Simulation summary

compound  space group  method  average distance between S and its 4 nearest neighbours [angstrom]
AgAlSeS  Cc  r2SCAN  2.410
ordered Mg$_{0.5}$Cd$_{0.5}$S  Cm  r2SCAN  2.498